Calculated properties

compound & space group & functional & states at the Fermi level [per eV per atom] \\
\hline
Zn$_{4}$Mg$_{4}$La$_{3}$ & #71 & DFT-r2SCAN & 0.77 \\
PdPbAg$_{2}$Br$_{8}$ & #10 & r2SCAN+rVV10 & 0.32 \\
ZrHfB$_{4}$ & #191 & DFT-r2SCAN & 0.090 \\
Cu2O3 & Cmmm & DFT-r2SCAN & 0.22 \\
Ga$_{6}$MnLa & #123 & DFT-r2SCAN & 0.31 \\
CoTi$_{5}$ & #63 & DFT-r2SCAN & 1.09 \\
ZrRuSb & F-43m & DFT-r2SCAN & 1.32 \\
Hf$_{2}$GeAs & #166 & DFT-r2SCAN & 0.38 \\
Sr2Au3Zn4In & P-4m2 & DFT-r2SCAN & 0.48 \\
NbTeSe & #156 & r2SCAN+rVV10 & 0.71 \\
Sr2Mg4Pt3 & P-62m & DFT-r2SCAN & 0.32 \\
TiTa4Mo & C2/m & DFT-r2SCAN & 1.19 \\